{"formula": "Mg30NiAlO32", "sg": "P4/mmm, #123", "xc": "r2SCAN+U", "absolute difference between majority- and minority-spin VBM energies [eV]": 0.84, "width of the fully spin-polarized energy window above the CBM [eV]": 0.00}
{"formula": "CaPaUS6", "sg": "P-31c, #163", "xc": "r2SCAN+rVV10", "absolute difference between majority- and minority-spin VBM energies [eV]": 0.43, "width of the fully spin-polarized energy window above the CBM [eV]": 0.45}
{"formula": "TiCrFeAl", "sg": "F-43m, #216", "xc": "r²SCAN", "absolute difference between majority- and minority-spin VBM energies [eV]": 0.50, "width of the fully spin-polarized energy window above the CBM [eV]": 0.39}
{"formula": "C20H18CoN6O10", "sg": "P-1, #2", "xc": "r2SCAN+rVV10", "absolute difference between majority- and minority-spin VBM energies [eV]": 0.55, "width of the fully spin-polarized energy window above the CBM [eV]": 0.00}